B2 CoFe by PBE -> magnetic moment 4.56 μB per formula unit
LaCrGe3 in P63/mmc by PBE -> net magnetic moment 1.28 μB per formula unit
hexagonal LiN₂W in #194 by r2SCAN (remark: the magnetic order is undecided) -> total spin moment 0.5 μB per formula unit
trigonal B₄Cd₃LiTlZr₃ in #156 by r2SCAN -> net moment 0.00 μB/formula unit
hexagonal CFe₅Ga₃ in #193 by r2SCAN -> magnetic moment 0.00 μB per formula unit
hexagonal ScSe₂Tl in #194 by r2SCAN+rVV10 -> net moment per formula unit 0.00 μB
Lu7Pt16Cu8Be in Imm2 by r2SCAN -> total magnetization 0.00 μB per formula unit
gamma-Cu₃Sn by r2SCAN -> total magnetic moment per formula unit 0.00 μB
orthorhombic Cu₃Mn₂Pt₃ in #47 by r2SCAN -> total spin moment 0.00 μB per formula unit
orthorhombic Cs₃Ge₄Na in #62 by HSE06 -> magnetic moment 0.00 μB/formula unit
tetragonal Cu₃Ti₂ in #139 by mBEEF (remark: other calculations of this phase find no net moment) -> total magnetization 1.31 μB per formula unit
orthorhombic Fe₅GaLa in #62 by PBE (remark: another spin order may be lower) -> total spin moment 10.40 μB per formula unit
cubic ErMg₂ in #227 by PBEsol+SOC (remark: another spin order may be lower) -> total magnetic moment 2.28 μB per formula unit
Ag2SnCl6 in P-31m by PBEsol -> total magnetization 0.00 μB per formula unit
orthorhombic Ir₃Lu₂Si₅ in #72 by r2SCAN -> total magnetization 0.00 μB per formula unit
triclinic Be₇MgN₁₆Si₈ in #1 by HSE06 -> total magnetic moment 0.00 μB/formula unit
trigonal Cl₆NpTl in #163 by r2SCAN+U -> magnetic moment 2.0 μB/formula unit
tetragonal C₂Fe₅ScSn₂ in #139 by r2SCAN (remark: not the ground state) -> total magnetization 11.98 μB per formula unit
Fe-langasite Fe₃O₁₄Si₂Sr₃Ta by r2SCAN+U -> net magnetic moment 5.00 μB per formula unit
rhombohedral CrF₆V in #148 by r2SCAN -> total spin moment per formula unit 5.00 μB
Ruddlesden-Popper Ba₃S₇Zr₂ in #139 by r2SCAN+rVV10 -> magnetic moment 0.00 μB per formula unit
trigonal AlLiSe₂ in #156 by PBE -> total spin moment 0.00 μB per formula unit
Mg(OH)Cl in P21/m by r2SCAN+D3 -> total magnetic moment per formula unit 0.00 μB
tetragonal Lu₂PS in #141 by r2SCAN -> total magnetic moment per formula unit 0.00 μ_B